[DFT-PBEsol] MgPd2Ga (P4/mmm): volume per atom = 14.7 A^3/atom